NaF(100) on top of AgGaSe2(110) / r2SCAN+rVV10 with HSE06 band edges / valence offset (film less substrate) -3.85 eV / conduction offset (film less substrate) 3.60 eV